At the r2SCAN+rVV10 level, Rb2ScPuSe4 (P2/m) shows an effective valence band density of states (300 K) of 1e+19 cm^-3, an energy offset ΔE to the next same-spin valence band of 0.29 eV and an absolute energy difference between the majority- and minority-spin VBMs of 1.24 eV. According to DFT (r2SCAN), Li4CrVTe2O12 (P1) has an effective valence band density of states (300 K) of 1.2e+20 cm^-3, an energy offset ΔE to the next same-spin valence band of 0.25 eV and an absolute energy difference between the majority- and minority-spin VBMs of 1.50 eV. At the r2SCAN+U level, hexagonal RbNiF3 (P63/mmc) shows an effective valence band density of states (300 K) of 1.5e+21 cm^-3, an energy offset ΔE to the next same-spin valence band of 0.00 eV and an absolute energy difference between the majority- and minority-spin VBMs of 0.14 eV. According to r2SCAN+rVV10, KPuCl5 (C2/c) has an effective valence band density of states (300 K) of 9.9e+19 cm^-3, an energy offset ΔE to the next same-spin valence band of 0.00 eV and an absolute energy difference between the majority- and minority-spin VBMs of 0.58 eV.